Simulation summary

* Sb<sub>2</sub>ScAlO<sub>6</sub> (R3m, rhombohedral): HSE06+BSE refractive index at 589 nm with excitons 2.343
* Lu<sub>3</sub>LaO<sub>6</sub> (R3, rhombohedral): HSE06+BSE refractive index at 589 nm with excitons 2.092
* InYGe<sub>2</sub>O<sub>7</sub> (C2, monoclinic): HSE06+BSE refractive index at 589 nm with excitons 1.948
* CaMg2N2 (P-3m1), -2.25% uniaxial strain along [0001]: HSE06+BSE refractive index at 589 nm with excitons 2.521